Compound, Symmetry, Method, Result
SnSSe, Pm, LDA, cell volume V (Z = 4) 276.9 Å³
Hf8FeZn2, C2/m, r2SCAN, cell volume V (22 atoms) 430.5 Å³
Cs₃As, Fm3̄m, PET-OMat-S (machine-learned potential), cell volume V 731.6 Å³; number of formula units Z 4; volume per atom 45.73 Å³
Ca₃SSe₂, P3̄m1, r2SCAN, cell volume V 151.2 Å³; number of atoms in the cell 6
K₂HfH₄F₂, Amm2, PBEsol, cell volume V 224.2 Å³; number of formula units Z 2
Pd₃TlPbS₂, R3̄m, r2SCAN, "cell volume V (hexagonal axes, Z = 3) 432.2 Å³; volume per atom 20.58 Å³"
FePt6Au, P4/mmm, MACE-MPA-0 (machine-learned potential), cell volume V (8 atoms) 124.2 Å³
KSnSeS₂, P1, r2SCAN, cell volume V 294.8 Å³; number of formula units Z 2
ScVAl₂Sb₂, F222, PBEsol, cell volume V (Z = 4) 447.5 Å³
CaPd₂GeSi, P4/nmm, r2SCAN, cell volume V (Z = 2) 181.0 Å³
Y₂OI₃, C2/m, r²SCAN+rVV10, cell volume V 779.0 Å³; number of atoms in the cell 24
NbTe₄, P4/mcc, r²SCAN+rVV10, cell volume V 294.4 Å³; number of atoms in the cell 10